{"formula": "tantalum tungsten silicide TaWSi4", "sg": "Cmmm", "xc": "MACE-MPA-0 (machine-learned potential)", "unit cell volume (Z = 2) [Å³]": 166.3, "volume per atom [Å³]": 13.86}
{"formula": "CsZn4Bi3 intermetallic", "sg": "P4/mmm", "xc": "PBEsol", "cell volume V [Å³]": 229.7, "number of formula units Z": 1}
{"formula": "CaLa8Sc7O24", "sg": "P-1", "xc": "HSE06", "unit-cell volume (40 atoms) [Å³]": 540.4, "volume per atom [Å³]": 13.51}
{"formula": "kagome Fe3Sn2", "xc": "optB88-vdW", "volume of the unit cell (hexagonal axes, 30 atoms) [Å³]": 485.4}
{"formula": "La2PtNiZn4 intermetallic", "sg": "Amm2", "xc": "HSE06", "cell volume V [Å³]": 315.5, "number of formula units Z": 2}
{"formula": "beta-vanadia", "sg": "P21/m", "xc": "r2SCAN+D3(BJ)-ATM", "unit cell volume (Z = 2) [Å³]": 158.4}
{"formula": "magnesium zinc oxide Mg5ZnO6", "sg": "P31m", "xc": "rigid-ion Morse (force field)", "cell volume [Å³]": 143.9, "number of atoms in the cell": 12}
{"formula": "yttrium nickel carbide YNiC2", "sg": "Amm2", "xc": "r2SCAN+D3", "cell volume (Z = 2) [Å³]": 95.68}
{"formula": "La3SiN", "sg": "Pnma", "xc": "PBEsol", "unit cell volume [Å³]": 483.0, "number of atoms in the cell": 20}
{"formula": "tin germanide SnGe2", "sg": "P-3m1", "xc": "r2SCAN", "conventional cell volume [Å³]": 161.0, "number of atoms in the cell": 6}
{"formula": "barium cadmium oxide Ba2CdO3", "sg": "Pnma", "xc": "r2SCAN", "volume of the unit cell (24 atoms) [Å³]": 434.9, "volume per atom [Å³]": 18.12}
{"formula": "CuSbTeSe", "sg": "Pnma", "xc": "HSE06+D3", "cell volume [Å³]": 397.4, "number of formula units Z": 4}
{"formula": "indium gallium telluride InGaTe2", "sg": "I4/mcm", "xc": "HSEsol", "cell volume [Å³]": 464.2, "number of atoms in the cell": 16}
{"formula": "Cd2ZnS2Te", "sg": "Imm2", "xc": "PET-MAD-S 1.6 (machine-learned potential)", "unit cell volume (Z = 2) [Å³]": 315.6, "volume per atom [Å³]": 26.30}
{"formula": "Rb2SCl6", "sg": "Fm-3m", "xc": "r2SCAN", "conventional cell volume [Å³]": 985.5, "number of formula units Z": 4}
{"formula": "C15 LaPt2", "sg": "Fd-3m", "xc": "rev-vdW-DF2", "cell volume (24 atoms) [Å³]": 476.6, "volume per atom [Å³]": 19.86}
{"formula": "Th2Mn3Ge2C2", "sg": "I4/mmm", "xc": "r2SCAN", "conventional cell volume (18 atoms) [Å³]": 303.8}
{"formula": "TaTi3C2N2", "sg": "I4/mmm", "xc": "mBEEF", "cell volume [Å³]": 159.7, "number of formula units Z": 2, "volume per atom [Å³]": 9.982}
{"formula": "Zr3W3Bi2 intermetallic", "sg": "R32", "xc": "PBE", "unit cell volume (hexagonal axes, Z = 3) [Å³]": 483.4, "volume per atom [Å³]": 20.14}
{"formula": "KCd2InSe2S2", "sg": "Fmm2", "xc": "r2SCAN+D3(BJ)", "conventional cell volume (Z = 4) [Å³]": 893.9, "volume per atom [Å³]": 27.93}
{"formula": "strontium indium tantalum oxide Sr2InTaO6", "sg": "P21/m", "xc": "r2SCAN", "cell volume [Å³]": 269.6, "number of formula units Z": 2, "volume per atom [Å³]": 13.48}
{"formula": "hafnium tin oxide HfSnO3", "sg": "R-3", "xc": "HSE06+D3", "volume of the unit cell (hexagonal axes) [Å³]": 496.5, "number of atoms in the cell": 30, "volume per atom [Å³]": 16.55}
{"formula": "Ag", "sg": "R-3m", "xc": "MACE-MPA-0 (machine-learned potential)", "conventional cell volume (hexagonal axes, 9 atoms) [Å³]": 162.2}
{"formula": "lead magnesium tin telluride Pb2MgSnTe4", "sg": "R-3m", "xc": "r2SCAN", "unit-cell volume (hexagonal axes, 24 atoms) [Å³]": 771.1}